Crystal  Space group  Case  Functional  Remark  Result  expt.
NiCu9  #8  under uniaxial strain of -1% in the [001] direction  r2SCAN  -  lattice parameter a 15.51 angstrom; b-axis lattice constant 2.535 angstrom; lattice constant c 5.940 angstrom; crystallographic density Dx 9.235 g/cc; average nearest-neighbor distance 2.500 angstrom; shortest bond length from Cu to its first coordination sphere 2.487 angstrom  -
lanthanum zirconate (La2Zr2O7)  #12  La_i center  HSE06  further charges may be stable  (−1/−2) charge transition level above the VBM 5.50 eV; (−1/−2) charge transition level below the CBM 0.14 eV  -
thiourea (CH4N2S)  Pnma  -  SG4  -  calculated electronic band gap 3.4 eV  -
YOI/HfSe3 bilayer  -  -  r2SCAN+rVV10 with HSE06 band edges  -  conduction-band edge of the top layer above that of the bottom layer 2.21 eV  -
MgAs2O6  #162  -  PBEsol+D3  -  formation energy per atom -1.7 eV/atom  -
Bi3InTa12O36  #8  (100)-oriented surface  r2SCAN  -  surface energy σ 0.9 J/m^2  -
Ca2PdZn2P3  #194  -  r2SCAN  -  imaginary part of the dielectric constant due to interband transitions at 0.5 eV 0.82; imaginary part of the dielectric constant due to interband transitions at 0.75 eV 5.8; imaginary part of the dielectric constant due to interband transitions at 1 eV 5.7; imaginary part of the dielectric constant due to interband transitions at 1.25 eV 2.9; imaginary part of the dielectric constant due to interband transitions at 1.5 eV 1.6; imaginary part of the dielectric constant due to interband transitions at 2 eV 5.5  -
BaCaLa2Se4  P2/m  -  HSE06  -  calculated electronic band gap 0.0 eV  -
BaMg2P2  #164  P_i center  r2SCAN+rVV10 with HSE06 band edges  further charges may be stable  (+3/+1) charge transition level above the VBM 0.48 eV; (+3/+1) charge transition level below the CBM 1.30 eV; (+1/−1) charge transition level above the VBM 1.11 eV; (+1/−1) charge transition level below the CBM 0.68 eV  -
Mg2Ge4Te2SSe3  #8  -  PBEsol  -  bulk elastic modulus 45 GPa  -
HfTiN2  R-3m  -  r2SCAN  -  maximum phonon energy 70 meV  -
RbK2BiSe3  #198  -  r2SCAN+rVV10  -  energy above the convex hull 0.0 meV per atom; cohesive energy of the solid 3.04 eV/atom; crystallographic density Dx 4.27 g/cc; formation enthalpy with spin-orbit coupling -1.112 eV/atom  -
GeRuTe  #31  -  HSE06  -  calculated smallest direct gap 1.05 eV  -
Li4IrCu  #97  -  rev-vdW-DF2  -  volume per atom 16 Å^3/atom  -
Sc5CoIn2  #55  -  r2SCAN  -  Sc 3d contribution to N(EF) in states per eV per Sc atom 0.69; Co 3d contribution to N(EF) in states per eV per Co atom 0.20; In 5s contribution to N(EF) in states per eV per In atom 0.009; In 5p contribution to N(EF) in states per eV per In atom 0.34  -
non-crystalline Al–Si–Zr–O (21.4 at.% Al, 13.3 at.% Si, 2.2 at.% Zr and 63.1 at.% O)  -  -  r2SCAN  a learned potential made the glass  static relative permittivity εr 7.140  -
CH8N10  #2  -  r2SCAN+rVV10 shifted to the HSE06 gap  -  direct optical absorption onset E_onset at 1 μm⁻¹ 6.30 eV; calculated optical absorption onset relative to Eg 0.06 eV; direct optical absorption onset E_onset at 10 μm⁻¹ 7.36 eV; absorption coefficient at 589 nm from direct transitions 0.00 per μm; photovoltaic efficiency limit of a 0.5 μm film from direct optical transitions 0.0 %  -
Cu2GaAlO4  #164  V_Al[0] center, in the aluminum-rich limit  r2SCAN  -  formation energy of the unrelaxed defect 11.19 eV; change in total magnetic moment 3 μ_B  -
Sr2TbAlSe5  Cmc21  Li on Sr's site, site 4a at 0 0.12 0, in the growth that favours it most  r2SCAN+rVV10 with HSE06 band edges  -  ΔEf(q = +1) with the Fermi energy at the VBM 1.29 eV; ΔEf(q = 0) with the Fermi energy at the VBM 1.31 eV; ΔEf(q = -1) with the Fermi energy at the VBM 1.80 eV  -
ScGaAl2O6  C2/c  at 300 K  r2SCAN  -  intragranular κ_lat along the a axis (grain size 100 nm) 4.5 W/(m·K); grain-interior phonon thermal conductivity parallel to b at 100 nm grain size 4.4 W/(m·K); phonon thermal conductivity in the c direction inside one 100 nm grain 7.1 W/(m·K)  -
LiRhSnO4  #74  -  r2SCAN shifted to the HSE06 gap  -  RI (long-wavelength limit) 2.07; ε∞ 4.28; refractive index at a wavelength of 589 nm 2.13; long-wavelength birefringence 0.082; optical birefringence at 589 nm 0.100; Abbe's number 24  -
magnesium aluminate spinel  -  under uniaxial strain of +1.2% in the [111] direction  PBEsol  -  E_strain 1.450 meV per atom; longitudinal stress in uniaxial tension (+) or compression (−) 4.076 GPa  -
LaAsO3  #11  -  r2SCAN  -  maximum phonon frequency 763 cm^-1; highest zone-center longitudinal optical phonon frequency 761 cm^-1; DOS-weighted average phonon frequency ωav 315 cm^-1; θD (from mean phonon frequency) 604 K; max. phononic bandgap width 59 cm^-1; energy of zero-point lattice vibrations 58.6 meV per atom  -
Sr3PtI3  #11  -  r2SCAN+rVV10  -  mean Sr Bader volume 20.4 Å3; mean Pt Bader volume 44.2 Å3; mean I Bader volume 53.5 Å3  -
CaPd  Cmcm  -  r2SCAN  -  volume per atom 23 Å^3/atom  -
orthorhombic bismuth chromite  -  at 300 kelvin  r2SCAN+U  -  intragranular κ_lat along the a axis (grain size 100 nm) 1.8 W/(m·K); grain-interior phonon thermal conductivity parallel to b at 100 nm grain size 1.6 W/(m·K); phonon thermal conductivity in the c direction inside one 100 nm grain 1.6 W/(m·K)  -
Bi2S3  P21/c  -  PET-OMat-S+D3(BJ) (machine-learned potential)  -  lowest optical-branch frequency at the BZ center (negative for an imaginary mode) 22.21 cm^-1  -
WO3  Pm-3m  -  r2SCAN  -  average electron effective mass 0.28 m_0  WO3 (P21/c): electron mass = 0.9 m_e (298 K, approximate value)
NiSbAs  Pmn21  (110) surface, 8.9 Å film  LDA  -  average DOS within approximately ±0.2 eV of the Fermi level 0.230 states/eV per atom  -
Y3Ni6Zn5  #71  -  r2SCAN  -  formation energy per atom -0.4 eV/atom  -
NaBiTe2  R-3m  -  r2SCAN+rVV10  -  6s orbital population per Bi atom (occupied states) 2.0; mean energy of the filled bismuth 6s states measured from the valence band edge -10.30 eV; 6p orbital population per Bi atom (occupied states) 2.5; 5s orbital population per Te atom (occupied states) 1.8; mean energy of the filled tellurium 5s states measured from the valence band edge -10.13 eV; 5p orbital population per Te atom (occupied states) 4.7  -
AgSb3S5  #12  -  r2SCAN  -  mean energy of the filled sulfur 3p states measured from the valence band edge -3.42 eV  -